Computed values

r2SCAN run on Co₂CuAl₃ [P4/mmm, tetragonal] finished: modulus of elasticity in shear = 102 GPa, modulus of elasticity = 253 GPa, lateral contraction ratio ν = 0.24, ρ_calc = 6.10 g/cm^3, hydrostatic bulk modulus = 161 GPa, universal anisotropy factor AU = 0.84
r2SCAN run on ZrZn₇ [P4/mmm, tetragonal] finished: modulus of elasticity in shear = 36.0 GPa, modulus of elasticity = 96.5 GPa, lateral contraction ratio ν = 0.34, ρ_calc = 7.50 g/cm^3, hydrostatic bulk modulus = 99.5 GPa, universal anisotropy factor AU = 0.70
r2SCAN run on Ti₄V [P1̄, triclinic] finished: modulus of elasticity in shear = 32.7 GPa, modulus of elasticity = 89.3 GPa, lateral contraction ratio ν = 0.37, ρ_calc = 4.80 g/cm^3, hydrostatic bulk modulus = 111 GPa, universal anisotropy factor AU = 1.9
r2SCAN run on Th₂SiN₂ [I4/mmm, tetragonal] finished: modulus of elasticity in shear = 30 GPa, modulus of elasticity = 79 GPa
r2SCAN run on Ni₃InN [Pm3̄m, cubic] finished: modulus of elasticity in shear = 72.3 GPa, modulus of elasticity = 194 GPa, lateral contraction ratio ν = 0.34, ρ_calc = 8.96 g/cm^3, hydrostatic bulk modulus = 203 GPa, universal anisotropy factor AU = 0.12
r2SCAN run on Sr₂InGaS₅ [Cmc2₁, orthorhombic] finished: modulus of elasticity in shear = 21.5 GPa, modulus of elasticity = 56.5 GPa, lateral contraction ratio ν = 0.31, ρ_calc = 4.10 g/cm^3, hydrostatic bulk modulus = 48.6 GPa, universal anisotropy factor AU = 3.6
r2SCAN+rVV10 run on BaPdAs [P-6m2] finished: modulus of elasticity in shear = 27.5 GPa, modulus of elasticity = 72.9 GPa, lateral contraction ratio ν = 0.32, ρ_calc = 6.84 g/cm^3, hydrostatic bulk modulus = 66.6 GPa, universal anisotropy factor AU = 0.29
r2SCAN run on MgRh₂Sn [Fm3̄m, cubic] finished: modulus of elasticity in shear = 65.9 GPa, modulus of elasticity = 175 GPa, lateral contraction ratio ν = 0.32, ρ_calc = 9.34 g/cm^3, hydrostatic bulk modulus = 166 GPa, universal anisotropy factor AU = 1.2
r2SCAN run on Au₃InO₆ [R3̄m, rhombohedral] finished: modulus of elasticity in shear = 21 GPa, modulus of elasticity = 52 GPa
r2SCAN run on La₂PdAuGe₂ [P6̄m2, hexagonal] finished: modulus of elasticity in shear = 36.7 GPa, modulus of elasticity = 96.8 GPa, lateral contraction ratio ν = 0.32, ρ_calc = 8.49 g/cm^3, hydrostatic bulk modulus = 86.7 GPa, universal anisotropy factor AU = 0.22
r2SCAN run on Sc₄NiRh₂Ag [R3̄m, rhombohedral] finished: modulus of elasticity in shear = 40.2 GPa, modulus of elasticity = 109 GPa, lateral contraction ratio ν = 0.35, ρ_calc = 6.69 g/cm^3, hydrostatic bulk modulus = 123 GPa, universal anisotropy factor AU = 0.13
r2SCAN run on La2MgPd3Sn4 [P-4m2] finished: modulus of elasticity in shear = 30.8 GPa, modulus of elasticity = 82.7 GPa, lateral contraction ratio ν = 0.34, ρ_calc = 7.78 g/cm^3, hydrostatic bulk modulus = 86.7 GPa, universal anisotropy factor AU = 0.51
r2SCAN run on Ti₆CO₂ [P3̄1m, trigonal] finished: modulus of elasticity in shear = 79.0 GPa, modulus of elasticity = 209 GPa, lateral contraction ratio ν = 0.32, ρ_calc = 4.94 g/cm^3, hydrostatic bulk modulus = 196 GPa, universal anisotropy factor AU = 0.38
r2SCAN run on HfZr₂Sn [P4/mmm, tetragonal] finished: modulus of elasticity in shear = 45.2 GPa, modulus of elasticity = 119 GPa, lateral contraction ratio ν = 0.32, ρ_calc = 9.04 g/cm^3, hydrostatic bulk modulus = 109 GPa, universal anisotropy factor AU = 2.9
r2SCAN run on Hf₆GeBi₂ [P6̄2m, hexagonal] finished: modulus of elasticity in shear = 53.2 GPa, modulus of elasticity = 139 GPa, lateral contraction ratio ν = 0.31, ρ_calc = 13.2 g/cm^3, hydrostatic bulk modulus = 120 GPa, universal anisotropy factor AU = 0.11
r2SCAN run on Sc₂TiCo₅B₂ [P4/mbm, tetragonal] finished: modulus of elasticity in shear = 123 GPa, modulus of elasticity = 300 GPa, lateral contraction ratio ν = 0.22, ρ_calc = 6.61 g/cm^3, hydrostatic bulk modulus = 178 GPa, universal anisotropy factor AU = 0.01
r2SCAN run on La₂AgZn₄Ge₃ [P4̄m2, tetragonal] finished: modulus of elasticity in shear = 41.8 GPa, modulus of elasticity = 107 GPa, lateral contraction ratio ν = 0.28, ρ_calc = 7.27 g/cm^3, hydrostatic bulk modulus = 83.0 GPa, universal anisotropy factor AU = 0.10
r2SCAN run on Mg₄Rh₇As₆ [Im3̄m, cubic] finished: modulus of elasticity in shear = 70 GPa, modulus of elasticity = 182 GPa
r2SCAN run on NiSc3AlS7 [P63] finished: modulus of elasticity in shear = 38 GPa, modulus of elasticity = 99 GPa
r2SCAN run on Ti₂Co₅Al₃ [R3̄m, rhombohedral] finished: modulus of elasticity in shear = 123 GPa, modulus of elasticity = 299 GPa
r2SCAN run on MgV₄GaC₂ [P6̄m2, hexagonal] finished: modulus of elasticity in shear = 107 GPa, modulus of elasticity = 260 GPa, lateral contraction ratio ν = 0.21, ρ_calc = 5.35 g/cm^3, hydrostatic bulk modulus = 149 GPa, universal anisotropy factor AU = 0.07
r2SCAN run on Sc₂AsS [P6₃/mmc, hexagonal] finished: modulus of elasticity in shear = 63.2 GPa, modulus of elasticity = 155 GPa, lateral contraction ratio ν = 0.23, ρ_calc = 4.21 g/cm^3, hydrostatic bulk modulus = 95.4 GPa, universal anisotropy factor AU = 0.08
r2SCAN run on MnFeGa2 [P4/mmm] finished: modulus of elasticity in shear = 64 GPa, modulus of elasticity = 164 GPa
r2SCAN+rVV10 run on MoSeS [P3̄m1, trigonal] finished: modulus of elasticity in shear = 29.3 GPa, modulus of elasticity = 73.9 GPa, lateral contraction ratio ν = 0.26, ρ_calc = 5.87 g/cm^3, hydrostatic bulk modulus = 34.4 GPa, universal anisotropy factor AU = 9.3
r2SCAN run on ScAgGa [P-6m2] finished: modulus of elasticity in shear = 49.8 GPa, modulus of elasticity = 127 GPa, lateral contraction ratio ν = 0.27, ρ_calc = 6.71 g/cm^3, hydrostatic bulk modulus = 90.0 GPa, universal anisotropy factor AU = 0.27
r2SCAN+rVV10 run on La5GaSe8 [I-4] finished: modulus of elasticity in shear = 30.2 GPa, modulus of elasticity = 78.1 GPa, lateral contraction ratio ν = 0.29, ρ_calc = 6.22 g/cm^3, hydrostatic bulk modulus = 62.9 GPa, universal anisotropy factor AU = 0.43
r2SCAN+rVV10 run on Sc₃Mg₃In₂ [R3m, rhombohedral] finished: modulus of elasticity in shear = 30 GPa, modulus of elasticity = 78 GPa
r2SCAN run on ZnO [R3m] finished: modulus of elasticity in shear = 41.8 GPa, modulus of elasticity = 115 GPa, lateral contraction ratio ν = 0.37, ρ_calc = 5.72 g/cm^3, hydrostatic bulk modulus = 150 GPa, universal anisotropy factor AU = 0.33 [expt.: ZnO (P63mc): shear modulus 47 GPa, Young's modulus 127 GPa, Poisson's ratio 0.36 (polycrystal, 298 K), bulk modulus 143.6 GPa (ultrasonics); ZnO (zincite, P63mc): density 5.7 g/cm³]
r2SCAN run on K2Ag2GeSe4 [Fddd] finished: modulus of elasticity in shear = 10 GPa, modulus of elasticity = 26 GPa
r2SCAN run on Ru₂SiS₄ [Fd3̄m, cubic] finished: modulus of elasticity in shear = 52 GPa, modulus of elasticity = 137 GPa
r2SCAN+rVV10 run on CdGa₄Sb₄S [R3m, rhombohedral] finished: modulus of elasticity in shear = 30.9 GPa, modulus of elasticity = 78.5 GPa, lateral contraction ratio ν = 0.27, ρ_calc = 5.44 g/cm^3, hydrostatic bulk modulus = 56.4 GPa, universal anisotropy factor AU = 0.58
r2SCAN run on LaYIrGe₂ [C2/m, monoclinic] finished: modulus of elasticity in shear = 42.0 GPa, modulus of elasticity = 109 GPa, lateral contraction ratio ν = 0.30, ρ_calc = 8.14 g/cm^3, hydrostatic bulk modulus = 86.9 GPa, universal anisotropy factor AU = 0.41